Computed values

When calcium orthovanadate in R-3m is calculated with DFT-r2SCAN, the distance to the convex hull is 2 meV per atom, the cohesion energy is 6.02 eV per atom and the ρ is 3.51 g cm⁻³. Experiment gives Ca3V2O8 (II, trigonal, R3c) a density of 3.172 g/cm³. We ran r2SCAN+rVV10 on RbNi2Te3 in P-3m1 and found that its distance to the convex hull is 49 meV per atom, its cohesion energy is 3.46 eV per atom, its ρ is 5.66 g cm⁻³ and its formation energy with SOC is -0.427 eV per atom. We ran r2SCAN+U on GaAlVF6 in P312 and found that its distance to the convex hull is 131 meV per atom and its ρ is 3.29 g cm⁻³. When CsK2CuO2 in Pnnm is calculated with DFT-r2SCAN, the distance to the convex hull is 22 meV per atom, the cohesion energy is 3.16 eV per atom and the ρ is 3.64 g cm⁻³. When Mg2NiSbO6 in P2_1/m is calculated with r2SCAN+U, the distance to the convex hull is 128 meV per atom, the ρ is 5.34 g cm⁻³ and the formation energy with SOC is -1.970 eV per atom. We ran r2SCAN+rVV10 on Fr3RbNa2Bi2 in P3m1 and found that its distance to the convex hull is 8 meV per atom, its ρ is 5.32 g cm⁻³ and its formation energy with SOC is -0.483 eV per atom. When KAs4O6Br in P6/mmm is calculated with r2SCAN+rVV10, the distance to the convex hull is 0.0 meV per atom, the cohesion energy is 4.09 eV per atom and the ρ is 4.06 g cm⁻³. When KHoSiS4 in P2_1 is calculated with DFT-r2SCAN (remark: 4f levels left out), the distance to the convex hull is 0.0 meV per atom and the ρ is 3.47 g cm⁻³.